Q: What does DFT-r2SCAN give for wurtzite CdSe [P63mc]?
A: The cell volume V (Z = 2) is 115.7 Å³ and the volume per atom is 28.93 Å³.

Task: estimate the DFT-r2SCAN result for monoclinic As1 Ga36 N35 [Pm, #6].
Answer: cell volume V (72 atoms) 836.6 Å³ and volume per atom 11.62 Å³

Q: What does DFT-PBE give for tetragonal Ba1 Cd1 F4 [P4/mmm, #123]?
A: The cell volume V is 101.0 Å³, the number of formula units Z is 1 and the volume per atom is 16.84 Å³.

Task: estimate the DFT-PBEsol result for Sc2V3O8 [C2/m].
Answer: cell volume V 275.6 Å³, number of atoms in the cell 26 and volume per atom 10.60 Å³

Q: What does DFT-r2SCAN give for trigonal B2 Ga1 In1 N4 [P3m1, #156]?
A: The cell volume V is 76.17 Å³ and the number of formula units Z is 1.

Task: estimate the DFT-PBE result for beta-silicon carbide.
Answer: cell volume V (8 atoms) 84.53 Å³

Task: estimate the r2SCAN+rVV10 result for CaGa2As2O7 [R32].
Answer: cell volume V (hexagonal axes) 538.7 Å³ and number of formula units Z 3

Q: What does DFT-HSE06 give for monoclinic Cd1 Mg2 [C2/c, #15]?
A: The cell volume V is 261.7 Å³, the number of formula units Z is 4 and the volume per atom is 21.81 Å³.

Task: estimate the DFT-r2SCAN result for trigonal Cs1 F6 K1 Pu1 [P-31c, #163].
Answer: cell volume V (Z = 2) 439.7 Å³ and volume per atom 24.43 Å³

Task: estimate the DFT-PBEsol result for rhombohedral C1 Ga1 Nb1 S1 [R3m, #160].
Answer: cell volume V (hexagonal axes) 160.6 Å³ and number of formula units Z 3

Q: What does DFT-r2SCAN give for monoclinic Al3 F2 K1 Mg2 O10 Si2 [C2, #5]?
A: The cell volume V is 483.6 Å³, the number of formula units Z is 2 and the volume per atom is 12.09 Å³.

Q: What does vdW-DF2 give for trigonal ordered Cd0.5Zn0.5Se [P3m1, #156]?
A: The cell volume V (8 atoms) is 236.1 Å³.